Calculated properties

compound; space group; case; method; density of states within about 0.4 eV of the Fermi energy [states/eV per atom]
Hf₂MoPd; P4/mmm, no. 123; Pb incorporated on the Mo sublattice, 1 in 8; MGGAC; 0.649